- rhombohedral CaHf(BO₃)₂ [R3̄, no. 148], T/K = 300: r²SCAN median free path (heat carriers) 42 nm, median speed (heat carriers) 3.0 km/s, median lifetime (heat carriers) 12 ps
- tetragonal La₂Pd₂S₅ [P4₂/m, no. 84]: r2SCAN+rVV10 net magnetic moment 0.00 μB per atom